DFT results

| compound | space group | system | functional | phonon thermal conductivity in the a direction inside one 100 nm grain [W m⁻¹ K⁻¹] | lattice thermal conductivity κL of an individual 100 nm crystallite along the b axis [W m⁻¹ K⁻¹] | κL along c in a single 100 nm grain [W m⁻¹ K⁻¹] |
|---|---|---|---|---|---|---|
| B8O | Pm | at 300 K | DFT (r2SCAN) | 32 | 29 | 27 |